First-principles data

r2SCAN meta-GGA gives intermetallic AgAuSn2 (#11) a real relative permittivity (n² − k²) at 633 nm of -19 and an Im(ε) at 633 nm of 25.

r2SCAN meta-GGA predicts that intermetallic Y2Pd5Cu2Zn (#127) has an unscreened plasma energy of the conduction electrons of 3.36 eV, a smallest principal value of unscreened ħω_p of 2.71 eV, a lowest bulk plasmon energy of 10.16 eV, a plasmonic quality factor −ε1/ε2 at 633 nm of 0.25, a solar-weighted absorptance of an optically thick sample of 39 % and a fraction of daylight transmitted by a 10-nm-thick film of 24 %.